Computed values

According to HSE06 + spin-orbit coupling, CB electrons in AgP₃O₈ [C2/m, No. 12] has a Seebeck coefficient at 900 K and a carrier concentration of 1e+18 cm⁻³ of -562 μV/K, a Seebeck coefficient at 900 K and a carrier concentration of 1e+19 cm⁻³ of -365 μV/K and a Seebeck coefficient at 900 K and a carrier concentration of 1e+20 cm⁻³ of -179 μV/K.
According to HSE06 + spin-orbit coupling, holes in tetragonal BaO2 [I4/mmm] has a Seebeck coefficient at 900 K and a carrier concentration of 1e+18 cm⁻³ of 901 μV/K, a Seebeck coefficient at 900 K and a carrier concentration of 1e+19 cm⁻³ of 703 μV/K, a Seebeck coefficient at 900 K and a carrier concentration of 1e+20 cm⁻³ of 505 μV/K and a Seebeck coefficient at 900 K and a carrier concentration of 1e+21 cm⁻³ of 310 μV/K.